MoF3 (molybdenum trifluoride) [R-3c] by HSE (remark: not the ground state) => lowest Γ-point phonon frequency excluding acoustic modes (imaginary reported as negative) 104.8 cm^-1